Ca2SnGeN4 [Pmn21] by DFT (r2SCAN) -> electron mass (along a) 0.15 m_e, electron mass (along c) 0.29 m_e, electron mass (along b) 0.32 m_e
Mg2ZnN2 [C2/m] by DFT (r2SCAN) -> electron mass (at 15° from the normal to the bc plane) 0.18 m_e, electron mass (at 15° from c) 0.24 m_e, electron mass (along b) 0.29 m_e
LiLa4CoO8 [Cmmm] by r2SCAN+U -> electron mass (along a) 40 m_e
Rb2CrBr2Cl2 [Cmce] by r2SCAN+U+rVV10 -> electron mass (along c) 1.7 m_e, electron mass (along b) 2.7 m_e, electron mass (along a) 5.2 m_e
Sr2Bi2O5 [Ima2] by DFT (r2SCAN) -> electron mass (along a) 0.50 m_e, electron mass (along c) 1.2 m_e, electron mass (along b) 1.7 m_e
RbK2Au3As2 [R-3m] by r2SCAN+rVV10 -> electron mass (in the ab plane) 0.17 m_e, electron mass (along c) 1.0 m_e
Na2CaGe6O14 [C2] by DFT (r2SCAN) -> electron mass (at 6° from the normal to the bc plane) 0.41 m_e, electron mass (across that direction) 0.39 m_e
PuTeBr [Cmcm] by r2SCAN+rVV10 -> electron mass (along c) 2.7 m_e, electron mass (along a) 8.0 m_e
KNa2YCl6 [R3] by r2SCAN+rVV10 -> electron mass (in the ab plane) 10 m_e, electron mass (along c) 15 m_e
NaGe [P21/c] by DFT (r2SCAN) -> electron mass (at 6° from [101]) 0.21 m_e, electron mass (along b) 0.34 m_e, electron mass (at 4° from [10−1]) 0.55 m_e
thallium(I) metaphosphate [P-42_1c] by DFT (r2SCAN) -> electron mass (in the ab plane) 0.83 m_e, electron mass (along c) 0.53 m_e
calcium bichromate [P2_1] by DFT (r2SCAN) -> electron mass (normal to the ab plane) 12 m_e, electron mass (along b) 17 m_e, electron mass (along a) 49 m_e